Calculated properties

Sr5CaBi4 (C2/m)
functional: r²SCAN+rVV10
ε2^inter(3 eV): 14
ε2^inter(5 eV): 7.3

Er3Cu4Ge4 (Immm)
functional: r²SCAN
ε2^inter(3 eV): 17
ε2^inter(5 eV): 9.4

rhombohedral SrCuAu₄Sn₂ (R3̄m)
functional: r²SCAN
ε2^inter(3 eV): 12
ε2^inter(5 eV): 4.5

tetragonal Ti₂IrPdCu₂Ga₂ (P4̄m2)
functional: r²SCAN
ε2^inter(3 eV): 16
ε2^inter(5 eV): 12

Mg5RhPt6 (Immm)
functional: r²SCAN
ε2^inter(3 eV): 11
ε2^inter(5 eV): 6.0

orthorhombic NbW₃S₈ (Pmm2)
functional: r²SCAN+rVV10
ε2^inter(0.5 eV): 7.2
ε2^inter(0.75 eV): 5.8
ε2^inter(1 eV): 1.3
ε2^inter(1.25 eV): 0.61
ε2^inter(1.5 eV): 0.30
ε2^inter(2 eV): 3.0

orthorhombic Hf₂AgAu (Pmma)
functional: r²SCAN
ε2^inter(3 eV): 21
ε2^inter(5 eV): 6.4

cubic LiNi₂Sn (Fm3̄m)
functional: r²SCAN
ε2^inter(0.5 eV): 11
ε2^inter(0.75 eV): 7.0
ε2^inter(1 eV): 9.3
ε2^inter(1.25 eV): 11
ε2^inter(1.5 eV): 12
ε2^inter(2 eV): 10

Ni3P2 (C2/m)
functional: r²SCAN
ε2^inter(3 eV): 9.5
ε2^inter(5 eV): 10

orthorhombic Au₈Zn (Immm)
functional: r²SCAN
ε2^inter(3 eV): 8.8
ε2^inter(5 eV): 4.5

tetragonal La₂GaTe (P4/mmm)
functional: r²SCAN+rVV10
ε2^inter(0.5 eV): 41
ε2^inter(0.75 eV): 29
ε2^inter(1 eV): 21
ε2^inter(1.25 eV): 11
ε2^inter(1.5 eV): 10
ε2^inter(2 eV): 9.8

orthorhombic La₄Ni₃Zn (Pmm2)
functional: r²SCAN
ε2^inter(3 eV): 12
ε2^inter(5 eV): 4.7

orthorhombic Mn₅Fe₃ (Cmmm)
functional: r²SCAN
ε2^inter(0.5 eV): 43
ε2^inter(0.75 eV): 31
ε2^inter(1 eV): 36
ε2^inter(1.25 eV): 38
ε2^inter(1.5 eV): 42
ε2^inter(2 eV): 33

orthorhombic Pd₂PtB (Pmmn)
functional: r²SCAN
ε2^inter(0.5 eV): 26
ε2^inter(0.75 eV): 29
ε2^inter(1 eV): 37
ε2^inter(1.25 eV): 38
ε2^inter(1.5 eV): 29
ε2^inter(2 eV): 18

tetragonal HfAu₄ (I4/m)
functional: r²SCAN
ε2^inter(3 eV): 18
ε2^inter(5 eV): 8.9

RhPdBi (P4/nmm)
functional: r²SCAN
ε2^inter(0.5 eV): 6.7
ε2^inter(0.75 eV): 23
ε2^inter(1 eV): 70
ε2^inter(1.25 eV): 50
ε2^inter(1.5 eV): 40
ε2^inter(2 eV): 23